Computed values

Formula	Space group	Theory	Unit cell volume [Å³]	Number of atoms in the cell
CdHgSSe	P3m1	Stillinger-Weber (force field)	105.5	4